Calculated properties

vdW-DF-cx predicts that Ga$_{4}$AsPN$_{2}$ [P$\bar{4}$2m] has a unit-cell volume of 131.8 Å³ and a number of formula units Z of 1.